First-principles data

According to r2SCAN + spin-orbit coupling, AlGa2Fe5 (I4/mmm) has a magnetic anisotropy energy (MAE) of 0.22 meV per magnetic atom, a hardness parameter κ of 1.05, a theoretical maximum energy product of 398 kJ/m³ and a spin contribution to the magnetization of 1.41 T.
At the r2SCAN + spin-orbit coupling level, CoNi14Al (Amm2) shows a magnetic anisotropy energy (MAE) of 0.0009 meV per magnetic atom and a spin contribution to the magnetization of 0.73 T.